DFT results

Crystal & Symmetry & Method & Contrast of the reticle's dense line/space pattern [%] & Mask-induced best-focus difference between two pitches [nm] \\
\hline
LaAsO & I41/amd & Meep, on r2SCAN & 96.8 & 5.7 \\